{"formula": "CaCu2Si2", "sg": "I4/mmm", "case": "pair: Cu Si", "xc": "PET-MAD, in a cluster expansion on structures that the potential relaxed and DFT didn't", "disordering temperature by a learned potential's cluster expansion [K]": 2740, "share of antisites at 1000 K by a learned potential's cluster expansion [%]": 0.0, "ordering energy by a learned potential's cluster expansion [meV per atom]": 168}